Calculated properties

formula & symmetry & theory & Re(ε) at 633 nm & Im(ε) at 633 nm \\
\hline
Mn$_{2}$CrAl & #123 & r²SCAN & 3.4 & 16 \\
VRuGe & P-3m1 & r²SCAN & 6.8 & 26 \\
La$_{4}$RhIrSe$_{2}$ & #10 & r2SCAN+rVV10 & 10 & 7.6 \\
Ni$_{2}$ZnAs & #14 & r²SCAN & -0.28 & 19 \\
Ca4IrAg & C2/c & r²SCAN & -6.2 & 10 \\
LaSc$_{5}$In$_{6}$ & #71 & r²SCAN & -2.3 & 22 \\
Ag5InGa2 & Immm & r²SCAN & -25 & 16 \\
Ti$_{3}$Ru & #71 & r²SCAN & 3.5 & 29 \\